Simulation summary

r2SCAN meta-GGA predicts that HfTiZn6 [P4/mmm] has a density of states at the Fermi energy including spin-orbit interaction of 0.58 per eV per atom and a binding energy per atom relative to free atoms (SOC included) of 2.65 eV/atom. r²SCAN0 predicts that CsGeSbCl6 [#149] has a calculated band gap of 4.85 eV. r2SCAN meta-GGA gives Ni4Nb9Ge [#140] an average net Bader charge per Nb atom of 0.54 e, an average net Bader charge per Ni atom of -0.94 e and an average net Bader charge per Ge atom of -1.08 e. r2SCAN meta-GGA predicts that CaPd5Si3 [Pnma] has a mean Ca Bader volume of 12.8 Å3, a mean Pd Bader volume of 17.8 Å3 and a mean Si Bader volume of 13.4 Å3. r²SCAN+rVV10 predicts that gold diantimonide [#58] has a NN Au–Sb separation of 2.76 Å. HSE06 hybrid DFT gives cuprous phosphate [#215] a calculated band gap of 1.16 eV. DFT (PBEsol) gives Sn8PtNi7 [#164] a ΔEf of -0.34 eV/atom. r2SCAN meta-GGA gives PtDySi [#62] an electron–phonon mass-enhancement parameter λ of 0.52, a share of the total EPC constant due to the three lowest-frequency phonon branches of 18 %, a superconducting transition temperature neglecting 4f magnetic moments of 1.1 K, an anisotropic superconducting Tc neglecting 4f magnetic moments of 1.3 K, a critical temperature Tc from McMillan's formula with 4f magnetism ignored of 1.3 K and a superconducting Tc^AD with 4f magnetism ignored of 1.3 K. r2SCAN meta-GGA gives Ti5Pd4Zn [Pmmm] a principal EFG component Vzz at the Zn site of -4.67 ×10²¹ V/m², a ηQ(Zn) of 0.31, a magnitude of the Zn quadrupole coupling constant of 13.8 MHz and a maximum zinc nuclear quadrupole resonance (NQR) frequency of 4.06 MHz. r2SCAN meta-GGA predicts that SnGaSc [#63] has a scandium 3d density of states at the Fermi energy per eV per scandium atom of 0.81, a gallium 4s density of states at the Fermi energy per eV per gallium atom of 0.053, a gallium 4p density of states at the Fermi energy per eV per gallium atom of 0.35, a tin 5s density of states at the Fermi energy per eV per tin atom of 0.027 and a tin 5p density of states at the Fermi energy per eV per tin atom of 0.20. r²SCAN+rVV10 predicts that LaAg2NaCl6 [#148] has an energy above hull (E_hull) of 73 meV/atom, a cohesive energy of 3.73 eV/atom and a ρ_calc of 3.73 g/cc. r2SCAN meta-GGA gives AlRuReSi2 [#156] a magnetization M of 0.00 μB per atom. r²SCAN shifted to the HSE06 gap predicts that SrNpIrO6 [P-31c] has a calculated blueshift of the absorption onset from the bandgap of 0.11 eV, a direct absorption edge (α = 10 μm⁻¹) of 2.31 eV, an optical absorption coefficient for vertical transitions at a wavelength of 589 nm of 8.0 per μm and a photovoltaic efficiency limit of a 0.5 μm film from direct optical transitions of 24.7 %. r2SCAN meta-GGA predicts that Au2PdMn [#119] has a shear modulus of 48.0 GPa, a Young's modulus E of 130 GPa, a Poisson ratio of 0.35, a ρ_calc of 14.3 g/cc, a B of 149 GPa and a universal elastic anisotropy index of 1.0. r2SCAN meta-GGA predicts that InIrPdCa2 [#59] (2 + 2 superlattice) has an average DOS within approximately ±0.4 eV of the Fermi level of 0.437 states/eV per atom. r2SCAN meta-GGA gives the (100) surface of Ba2InO3Cl [P4/nmm] (10.5 Å film) a surface electron affinity χ of 2.57 eV.